Formula; Space group; Theory; Volume-normalized absorption cross section of a small nanosphere in water (400–700 nm) [μm²/μm³]; Volume-normalized absorption cross section of a small nanosphere in water (700–1350 nm) [μm²/μm³]
Sr2RuGa3; P63/mmc; r2SCAN meta-GGA; 18; 5.8